Calculated properties

Task: estimate the r2SCAN + spin-orbit coupling result for conduction-band electrons in rock-salt RbI.
Answer: Seebeck coefficient at 300 K (doping 1e+18 per cm³) -355 μV/K, Seebeck coefficient at 300 K (doping 1e+19 per cm³) -170 μV/K and Seebeck coefficient at 300 K (doping 1e+20 per cm³) -49 μV/K